With the study of adsorption in HSE06+D4 (starting from r2SCAN's structures), we obtain for a (11-22)-oriented surface of Zr5Si3N (space group P63/mcm) an adsorption energy of O by HSE06+D4 of -2.74 eV.
Calculations on the (131) surface of Zr6CN5 (space group C2/m) with the study of adsorption in HSE06+D4 (starting from r2SCAN's structures) yield an adsorption energy of O by HSE06+D4 of -0.73 eV.